Computed values

Crystal  Space group  Functional  d_max from Ba to its first coordination shell [Å]
Ba3ZrSn2O9  Cmmm  DFT-PBE  2.998